At the GGA-PBE level, face-centered cubic Pt shows a volume of the conventional unit cell (4 atoms) of 62.29 Å³.
At the HSE level, Y2C3N6 in C2/m shows a cell volume (22 atoms) of 280.0 Å³.
According to r²SCAN, SrBa4O4 in I4/m has a unit cell volume of 428.4 Å³ and a number of atoms in the cell of 18.
According to SevenNet-0 (machine-learned potential), In6P5As in P3m1 has a unit cell volume of 321.9 Å³ and a number of formula units Z of 1.
According to r²SCAN, Ga2NbTi3C2 in P3m1 has a volume of the conventional unit cell (Z = 1) of 110.3 Å³.
According to r²SCAN, AgZn2Al in R-3m has a volume of the unit cell (hexagonal axes) of 185.9 Å³, a number of formula units Z of 3 and a volume per atom of 15.49 Å³.
According to MACE-MPA-0 (machine-learned potential), InPtSr in Pnma has a volume of the conventional unit cell of 304.0 Å³ and a number of formula units Z of 4.
At the HSEsol level, In15Ag16CaSe16S15At in P1 shows a conventional cell volume (64 atoms) of 1661 Å³.
At the LDA level, Bi3Pd in I4/mmm shows a volume of the conventional unit cell (16 atoms) of 437.1 Å³.
At the PET-OMAD-S (machine-learned potential) level, Ga2La2TeSe3 in Pm shows a unit cell volume of 202.1 Å³, a number of atoms in the cell of 8 and a volume per atom of 25.26 Å³.
According to AM05, Pt2Sr2Si3Ge3 in C2 has a cell volume of 384.7 Å³ and a number of atoms in the cell of 20.
At the r²SCAN level, AgCsF2 in R-3m shows a unit-cell volume (hexagonal axes) of 355.4 Å³ and a number of formula units Z of 3.
At the r²SCAN level, Pb2AgAu2Pd3 in Amm2 shows a conventional cell volume of 297.2 Å³ and a number of formula units Z of 2.
According to GGA-PBE, NiPtSi2 in Pmc2_1 has a conventional cell volume (8 atoms) of 110.2 Å³.
At the LDA level, PdNiGe2 in Pmn2_1 shows a conventional cell volume of 114.1 Å³ and a number of atoms in the cell of 8.
At the r²SCAN+rVV10 level, 1T-CrTe2 in P-3m1 shows a volume of the conventional unit cell of 77.97 Å³ and a number of formula units Z of 1.
At the r²SCAN+rVV10 level, CrGaGeS5 in P1 shows a volume of the unit cell (Z = 3) of 495.8 Å³.
At the PET-MAD-S 1.6 (machine-learned potential) level, ZrCo2SrO6 in P4/mmm shows a unit cell volume (Z = 1) of 100.9 Å³.
According to r²SCAN, AgYBaSSe2 in Cmcm has a cell volume V of 625.9 Å³ and a number of formula units Z of 4.
According to WC, rocksalt SrO has a unit cell volume (Z = 4) of 134.2 Å³.
At the r²SCAN+U+rVV10 level, InCoTeO5 in P2_1 shows a cell volume V of 377.0 Å³ and a number of atoms in the cell of 32.
At the HSE level, Ag2Cs3I in P4/mmm shows a volume of the conventional unit cell (Z = 1) of 294.0 Å³.
According to AM05, AgZn2InO4 in I-42m has a cell volume V (Z = 2) of 220.4 Å³ and a volume per atom of 13.78 Å³.
At the SevenNet-l3i5+D3(BJ) (machine-learned potential) level, CdMg3Zn2Te6 in Cm shows a cell volume of 763.1 Å³ and a number of atoms in the cell of 24.
At the GGA-PBEsol level, Ti2SrPbO6 in Fm-3m shows a unit-cell volume of 484.9 Å³ and a number of formula units Z of 4.
At the CHGNet 0.3.0 (machine-learned potential) level, Ta2AlC MAX phase in P63/mmc shows a conventional cell volume (Z = 2) of 116.1 Å³ and a volume per atom of 14.51 Å³.
At the GGA-PBEsol level, AgSb3S6 in C2/m shows a cell volume of 436.5 Å³ and a number of atoms in the cell of 20.
At the GGA-PBEsol level, PtH4 in I4_1md shows a conventional cell volume (Z = 4) of 154.7 Å³.
According to rigid-ion Morse (force field), GeSi3O8 in P3 has a volume of the conventional unit cell (12 atoms) of 211.3 Å³.
According to r²SCAN, V5S4 in I4/m has a volume of the unit cell of 252.6 Å³, a number of formula units Z of 2 and a volume per atom of 14.04 Å³.
According to r²SCAN, PbSiO4 in P2/c has a cell volume V (12 atoms) of 125.6 Å³.
According to PET-MAD-S 1.6 (machine-learned potential), AuNb2Ti3 in P4/mmm has a volume of the conventional unit cell of 102.9 Å³ and a number of atoms in the cell of 6.